First-principles data

Q: What does PBE+D3(BJ) give for WSTe in P-6m2?
A: The cell volume (6 atoms) is 122.6 Å³.

Q: What does r2SCAN give for tetragonal AuCu4 in I4/mmm?
A: The unit cell volume is 127.7 Å³ and the number of formula units Z is 2.